Simulation summary

* calcium osmium oxide (CaOsO4) (I4_1/a): r2SCAN+rVV10 E_f -1.90 eV per atom
* barium niobium sulfide (Ba3Nb2S7) (I4/mmm): r2SCAN+rVV10 E_f -1.87 eV per atom
* Hf5NbFe4 intermetallic (P4/mmm): DFT (r2SCAN) E_f -0.08 eV per atom
* LaIrGe (P63/mmc): hybrid DFT (HSE06) (remark: doubtful: it includes the strain energy of another functional's geometry) E_f -0.91 eV per atom
* TiZrAg (I4mm): DFT (r2SCAN) E_f -0.06 eV per atom
* Hf3In2Ga intermetallic (P4/mmm): DFT (r2SCAN) E_f -0.32 eV per atom
* Cs3Sr2Br4Cl3 (Imm2): r2SCAN+rVV10 E_f -2.40 eV per atom
* Pd2Pt9Zn intermetallic (P4/mmm): DFT (r2SCAN) E_f -0.15 eV per atom